With DFT (r2SCAN), we obtain for S in an interstitial position (S$_\text{i}$) in platinum telluride Pt$_{2}$Te [#194] a relaxation volume of one S interstitial of 27.4 Å³ and a change in total cell magnetisation on addition of one sulfur atom of 0.00 μB.